monoclinic CrCa₂SbO₆ [P2₁/c, #14], neutral Ca vacancy defect, Ca-rich chemical potentials by r²SCAN+U => change of net moment -2 μB